DFT results

Crystal & Symmetry & Case & Theory & AMSET-predicted Seebeck coefficient α at n$_h$ = 10¹⁹ cm⁻³ and T = 300 K [μV K⁻¹] & Maximum p-type power factor at 300 K from AMSET [μW/(cm K²)] & AMSET best-axis power factor S²σ at optimal hole doping at 300 K [μW/(cm K²)] & Best-to-worst-axis S²σ ratio at 300 K from AMSET, at the hole concentration that maximises the best-axis S²σ & Peak p-type ZT at 300 K with an assumed lattice thermal conductivity \\
\hline
TiRuTe & F-43m & temperature: 300, bands: hse06, carriers: holes, doping: 19 & AMSET without the carriers' screening of phonons (r2SCAN's bands fitted to HSE06's, with spin-orbit coupling) & 345 & 22.0 & 22.0 & 1.0 & 0.40 \\